DFT results

| Compound | Space group | Case | Functional | Remark | Result |
|---|---|---|---|---|---|
| ordered In0.5Ga0.5Sb | Pm, no. 6 | Ge substitutional on Sb (site 5 of 6), 1 in every 12 substituted | hybrid DFT (HSE06) | doubtful: it includes the strain energy of another functional's geometry | substitution energy 0.88 eV |
| Ca3Fe4Mo6O24 | P-1, no. 2 | - | r²SCAN+U shifted to the HSE06 gap | - | refractive index at 589 nm (at 45° from b) 2.01; refractive index at 589 nm (at 50° from a) 2.25; refractive index at 589 nm (at 49° from b) 2.33 |
| C9H9CrNO7 | Cc, no. 9 | - | r²SCAN+rVV10 shifted to the HSE06 gap | - | onset of direct absorption at 1 per μm 3.81 eV; calculated onset above band gap 0.02 eV; onset of direct absorption at 10 per μm 3.86 eV; direct absorption at 589 nm 0.00 per μm; efficiency of an ideal solar cell 0.5 μm thick by direct absorption 0.2 % |
| dysprosium oxysulfide | P-3m1, no. 164 | - | DFT (r2SCAN) | - | volume 16.3 Å³/atom |
| AlScZr2 | P4mm | - | DFT-PBEsol | - | elastic Debye temperature 325.4 K |
| KU2Se6 | C2/m, no. 12 | - | r²SCAN+rVV10 | - | density 6.71 g/cm³; cohesive energy 4.61 eV/atom |
| Ba3Sc2Cu2O5S2 | I4/mmm, no. 139 | -1.5% axial strain in the [001] direction | DFT-PBEsol | - | lowest optical phonon at the zone centre (negative if imaginary) 39.97 cm⁻¹; mean electronic relative permittivity 6.076; long-wavelength refractive index (mean over directions) 2.465 |
| CsCl-type NdZn | - | (110) facet | RPBE | - | adsorption energy of whole N2 in RPBE -0.27 eV |
| Pa3Rh3Sb4 | I-43d, no. 220 | Sn substitutional on Sb, under the most favorable growth conditions for the defect | r²SCAN with HSE06 band edges | - | formation energy with Fermi level in mid gap -0.01 eV |
| Sr2AuN | R3m, no. 160 | - | DFT (r2SCAN) | - | r2SCAN gap without the coupling 0.81 eV |
| Th3ZrC4 | R-3m, no. 166 | - | hybrid DFT (HSE06) | - | density 9.88 g/cm³; energy above competing phases 117 meV/atom |
| BaSr2Bi2 | P-3m1, no. 164 | in the unit cell of BaSr2Sb2 | DFT-PBEsol | - | lowest optical phonon at the zone centre (negative if imaginary) 54.89 cm⁻¹ |